We ran r²SCAN+U on the cobalt chromium fluoride CoCrF6 [P-1] (for T = 600 K) and found that its frequency below which heat is carried (50%) is 88 cm-1 and its frequency below which heat is carried (90%) is 301 cm-1.
We ran r²SCAN on intermetallic LaSc2Au3 [P4/mmm] and found that its shear modulus is 30.9 GPa, its Young's modulus is 84.0 GPa, its Poisson ratio is 0.36, its density is 10.6 g/cm³, its hydrostatic bulk modulus is 97.4 GPa and its universal anisotropy index is 0.69.